[HSE06 + spin-orbit coupling] monoclinic Sc2SnTe4 (C2/m): undoped conductivity over relaxation time (third, 300 K) = 0.0058 ×10¹⁸ per Ω m s, undoped conductivity over relaxation time (third, 600 K) = 0.23 ×10¹⁸ per Ω m s, undoped conductivity over relaxation time (third, 900 K) = 1.1 ×10¹⁸ per Ω m s
[r²SCAN + spin-orbit coupling] tetragonal Nb3Ru5B2 (P4/mbm) (remark: The undoped crystal's own electrons and holes change the coefficient by 10 μV/K or more up to 10²¹ per cm³ at 300 K, up to 10²¹ at 600 K and up to 10²¹ at 900 K, and the second set's often at heavier doping and lower temperature too. Those values hang on the overlap, and on giving electrons and holes the same relaxation time. r2SCAN can close a real gap): undoped conductivity over relaxation time (300 K) = 150 ×10¹⁸ per Ω m s, undoped conductivity over relaxation time (600 K) = 150 ×10¹⁸ per Ω m s, undoped conductivity over relaxation time (900 K) = 150 ×10¹⁸ per Ω m s
[r²SCAN + spin-orbit coupling] tetragonal MgZnSnSe4 (I-4): undoped conductivity over relaxation time (900 K) = 0.00021 ×10¹⁸ per Ω m s
[HSE06 + spin-orbit coupling] monoclinic TiSe3 (P21/m): undoped conductivity over relaxation time (300 K) = 0.00050 ×10¹⁸ per Ω m s, undoped conductivity over relaxation time (600 K) = 0.13 ×10¹⁸ per Ω m s
[r²SCAN + spin-orbit coupling] CuBS2 (P21) (remark: The undoped crystal's own electrons and holes change the coefficient by 10 μV/K or more up to 10¹⁸ per cm³ at 900 K, and the second set's often at heavier doping and lower temperature too. Those values hang on the gap, and on giving electrons and holes the same relaxation time. r2SCAN usually makes a gap too narrow. HSE06 gives these bands a gap of 1.96 eV): undoped conductivity over relaxation time (best conducting, 600 K) = 0.00027 ×10¹⁸ per Ω m s, undoped conductivity over relaxation time (best conducting, 900 K) = 0.023 ×10¹⁸ per Ω m s, undoped conductivity over relaxation time (second, 600 K) = 0.00016 ×10¹⁸ per Ω m s, undoped conductivity over relaxation time (second, 900 K) = 0.012 ×10¹⁸ per Ω m s, undoped conductivity over relaxation time (third, 600 K) = 8.2e-05 ×10¹⁸ per Ω m s, undoped conductivity over relaxation time (third, 900 K) = 0.0061 ×10¹⁸ per Ω m s
[HSE06] hexagonal SmCuPb (P63mc): undoped conductivity over relaxation time (a, 300 K) = 100 ×10¹⁸ per Ω m s, undoped conductivity over relaxation time (a, 600 K) = 100 ×10¹⁸ per Ω m s, undoped conductivity over relaxation time (a, 900 K) = 100 ×10¹⁸ per Ω m s, undoped conductivity over relaxation time (c, 300 K) = 38 ×10¹⁸ per Ω m s, undoped conductivity over relaxation time (c, 600 K) = 39 ×10¹⁸ per Ω m s, undoped conductivity over relaxation time (c, 900 K) = 42 ×10¹⁸ per Ω m s
[HSE06 + spin-orbit coupling] cubic PdSb2 (Pa-3): undoped conductivity over relaxation time (300 K) = 160 ×10¹⁸ per Ω m s, undoped conductivity over relaxation time (600 K) = 160 ×10¹⁸ per Ω m s, undoped conductivity over relaxation time (900 K) = 170 ×10¹⁸ per Ω m s
[r²SCAN + spin-orbit coupling] monoclinic ordered ZnSnAs1.5P0.5 (C2) (remark: The undoped crystal's own electrons and holes change the coefficient by 10 μV/K or more up to 10¹⁸ per cm³ at 600 K and up to 10¹⁹ at 900 K, and the second set's often at heavier doping and lower temperature too. Those values hang on the gap, and on giving electrons and holes the same relaxation time. r2SCAN usually makes a gap too narrow. HSE06 gives these bands a gap of 0.95 eV): undoped conductivity over relaxation time (third, 300 K) = 2.8e-05 ×10¹⁸ per Ω m s, undoped conductivity over relaxation time (third, 600 K) = 0.014 ×10¹⁸ per Ω m s, undoped conductivity over relaxation time (third, 900 K) = 0.15 ×10¹⁸ per Ω m s
[r²SCAN + spin-orbit coupling] In5S5Br (Pmn21): undoped conductivity over relaxation time (900 K) = 0.0019 ×10¹⁸ per Ω m s
[HSE06 + spin-orbit coupling] orthorhombic ordered Mg0.5Hg0.5Se (Pmn21): undoped conductivity over relaxation time (900 K) = 0.0017 ×10¹⁸ per Ω m s
[r²SCAN + spin-orbit coupling] monoclinic BiScS3 (P21/m) (remark: The undoped crystal's own electrons and holes change the coefficient by 10 μV/K or more up to 10¹⁸ per cm³ at 900 K, and the second set's often at heavier doping and lower temperature too. Those values hang on the gap, and on giving electrons and holes the same relaxation time. r2SCAN usually makes a gap too narrow. HSE06 gives these bands a gap of 1.39 eV): undoped conductivity over relaxation time (best conducting, 600 K) = 0.00047 ×10¹⁸ per Ω m s, undoped conductivity over relaxation time (best conducting, 900 K) = 0.022 ×10¹⁸ per Ω m s, undoped conductivity over relaxation time (second, 600 K) = 0.00032 ×10¹⁸ per Ω m s, undoped conductivity over relaxation time (second, 900 K) = 0.017 ×10¹⁸ per Ω m s, undoped conductivity over relaxation time (third, 600 K) = 8.6e-05 ×10¹⁸ per Ω m s, undoped conductivity over relaxation time (third, 900 K) = 0.0040 ×10¹⁸ per Ω m s
[r²SCAN + spin-orbit coupling] CsCl-type ZrRu (remark: The undoped crystal's own electrons and holes change the coefficient by 10 μV/K or more up to 10²¹ per cm³ at 300 K, up to 10²¹ at 600 K and up to 10²¹ at 900 K, and the second set's often at heavier doping and lower temperature too. Those values hang on the overlap, and on giving electrons and holes the same relaxation time. HSE06 gives these bands no gap): undoped conductivity over relaxation time (300 K) = 460 ×10¹⁸ per Ω m s, undoped conductivity over relaxation time (600 K) = 470 ×10¹⁸ per Ω m s, undoped conductivity over relaxation time (900 K) = 470 ×10¹⁸ per Ω m s
[r²SCAN + spin-orbit coupling] Ag5VS4F2 (Amm2) (remark: The undoped crystal's own electrons and holes change the coefficient by 10 μV/K or more up to 10¹⁹ per cm³ at 600 K and up to 10²⁰ at 900 K, and the second set's often at heavier doping and lower temperature too. Those values hang on the gap, and on giving electrons and holes the same relaxation time. r2SCAN usually makes a gap too narrow. HSE06 gives these bands a gap of 1.10 eV): undoped conductivity over relaxation time (300 K) = 0.00073 ×10¹⁸ per Ω m s, undoped conductivity over relaxation time (600 K) = 0.13 ×10¹⁸ per Ω m s, undoped conductivity over relaxation time (900 K) = 0.90 ×10¹⁸ per Ω m s
[r²SCAN + spin-orbit coupling] rhombohedral In7Te10 (R32) (remark: The undoped crystal's own electrons and holes change the coefficient by 10 μV/K or more up to 10¹⁸ per cm³ at 900 K, and the second set's often at heavier doping and lower temperature too. Those values hang on the gap, and on giving electrons and holes the same relaxation time. r2SCAN usually makes a gap too narrow. In the DFT code and without spin-orbit coupling, HSE06 gives these bands a gap of 1.72 eV): undoped conductivity over relaxation time (600 K) = 3.5e-05 ×10¹⁸ per Ω m s, undoped conductivity over relaxation time (900 K) = 0.0029 ×10¹⁸ per Ω m s
[r²SCAN + spin-orbit coupling] rhombohedral GeSbTe3 (R-3) (remark: The undoped crystal's own electrons and holes change the coefficient by 10 μV/K or more up to 10¹⁸ per cm³ at 300 K, up to 10¹⁹ at 600 K and up to 10²⁰ at 900 K, and the second set's often at heavier doping and lower temperature too. Those values, of which some even have their sign reversed, hang on the gap, and on giving electrons and holes the same relaxation time. r2SCAN usually makes a gap too narrow. HSE06 gives these bands a gap of 0.34 eV): undoped conductivity over relaxation time (a, 300 K) = 0.021 ×10¹⁸ per Ω m s, undoped conductivity over relaxation time (a, 600 K) = 0.50 ×10¹⁸ per Ω m s, undoped conductivity over relaxation time (a, 900 K) = 1.9 ×10¹⁸ per Ω m s, undoped conductivity over relaxation time (c, 300 K) = 0.011 ×10¹⁸ per Ω m s, undoped conductivity over relaxation time (c, 600 K) = 0.22 ×10¹⁸ per Ω m s, undoped conductivity over relaxation time (c, 900 K) = 0.92 ×10¹⁸ per Ω m s
[r²SCAN + spin-orbit coupling] 2H-MoTe2 (P63/mmc) (remark: The undoped crystal's own electrons and holes change the coefficient by 10 μV/K or more up to 10¹⁹ per cm³ at 900 K, and the second set's often at heavier doping and lower temperature too. Those values, of which some even have their sign reversed, hang on the gap, and on giving electrons and holes the same relaxation time. r2SCAN usually makes a gap too narrow. HSE06 gives these bands a gap of 1.15 eV): undoped conductivity over relaxation time (a, 600 K) = 0.0032 ×10¹⁸ per Ω m s, undoped conductivity over relaxation time (a, 900 K) = 0.10 ×10¹⁸ per Ω m s, undoped conductivity over relaxation time (c, 600 K) = 0.0024 ×10¹⁸ per Ω m s, undoped conductivity over relaxation time (c, 900 K) = 0.068 ×10¹⁸ per Ω m s